According to r²SCAN+U and HSE06, FeScIn2O6 in R3, No. 146 has an electronic permittivity of 4.45, an ionic permittivity of 11.9, a refractive index of 2.11, a birefringence of 0.071, a reflectance below the gap of 0.127 and an electronic polarisability of 15.1 Å³ per formula unit.
According to HSE06, Ba2CuO2Br in R-3m, No. 166 has an electronic permittivity of 3.39, a refractive index of 1.84, a birefringence of 0.059, a reflectance below the gap of 0.088 and an electronic polarisability of 16.3 Å³ per formula unit.